monoclinic Cd10 S1 Se1 Te8 in Pm, #6 by PBE+D4 -> cell volume V (20 atoms) 665.6 Å³, volume per atom 33.28 Å³
CaSO4 in Cmcm by r2SCAN meta-GGA -> cell volume V 331.7 Å³, number of atoms in the cell 24
trigonal I1 O6 Pb1 Sc1 in P312, #149 by MACE-MPA-0 (machine-learned potential) -> cell volume V 138.6 Å³, number of atoms in the cell 9
CsK3Pb2O6 in Pm by SevenNet-0 (machine-learned potential) -> cell volume V (12 atoms) 252.2 Å³
tetragonal cesium copper gold chloride Cs2CuAuCl6 in I4/mmm, #139 by HSE06 hybrid DFT -> cell volume V (20 atoms) 612.1 Å³
tetragonal intermetallic Mo2RuCu in P4mm, #99 by DFT (PBEsol) -> cell volume V 55.84 Å³, number of atoms in the cell 4
rhombohedral yttrium phosphide Y4P3 in R-3m, #166 by rev-vdW-DF2 -> cell volume V (hexagonal axes) 515.8 Å³, number of atoms in the cell 21
tetragonal C1 Si1 in P-4m2, #115 by MS2 -> cell volume V (8 atoms) 84.16 Å³, volume per atom 10.52 Å³
orthorhombic tantalum oxide Ta2O5 in Pmmn, #59 by PET-MAD-S 1.6 (machine-learned potential) -> cell volume V 193.3 Å³, number of atoms in the cell 14
hexagonal lithium lutetium aluminum silicide Li3Lu3AlSi2 in P-62m, #189 by r2SCAN meta-GGA -> cell volume V (9 atoms) 174.8 Å³
orthorhombic francium silver sulfide FrAgS in Cmcm, #63 by r2SCAN meta-GGA -> cell volume V 427.8 Å³, number of formula units Z 4, volume per atom 35.65 Å³
tetragonal H1 I2 K1 in I4/mcm, #140 by r2SCAN meta-GGA -> cell volume V 559.6 Å³, number of formula units Z 4
tetragonal indium aluminum phosphide In4AlP5 in I-4m2, #119 by DFT (PBEsol) -> cell volume V 486.1 Å³, number of formula units Z 2
hexagonal calcium selenide CaSe in P6_3/mmc, #194 by MACE-MPA-0 (machine-learned potential) -> cell volume V 107.6 Å³, number of atoms in the cell 4
Cr8BC3 in C2 by r2SCAN meta-GGA -> cell volume V 213.2 Å³, number of formula units Z 2
tetragonal Al1 P1 S4 in I-4, #82 by rSCAN -> cell volume V (Z = 2) 271.2 Å³
LiZn2GaSe4 in I-42m by PBEsol+D3(BJ) -> cell volume V (16 atoms) 350.9 Å³
tetragonal Bi1 Br1 Sr4 Te2 in I4/mmm, #139 by HSE06 hybrid DFT -> cell volume V (16 atoms) 600.2 Å³
tetragonal As1 Ca2 H1 in P4/mmm, #123 by MACE-MPA-0 (machine-learned potential) -> cell volume V 87.62 Å³, number of formula units Z 1, volume per atom 21.91 Å³
rhombohedral intermetallic Hf2TaCo9 in R-3m, #166 by DFT (PBEsol) -> cell volume V (hexagonal axes, 36 atoms) 435.2 Å³, volume per atom 12.09 Å³
trigonal Hf4 Se8 Te2 Ti1 in P3m1, #156 by rev-vdW-DF2 -> cell volume V 376.2 Å³, number of atoms in the cell 15
monoclinic intermetallic Tm2Ir3Cu in Cm, #8 by r2SCAN meta-GGA -> cell volume V (24 atoms) 406.8 Å³, volume per atom 16.95 Å³
monoclinic B1 Ba2 Lu1 N2 O2 in C2/m, #12 by HSEsol -> cell volume V 258.1 Å³, number of formula units Z 2
monoclinic scandium chromium aluminum carbide Sc4Cr2Al3C3 in C2/c, #15 by r2SCAN meta-GGA -> cell volume V (Z = 4) 708.0 Å³, volume per atom 14.75 Å³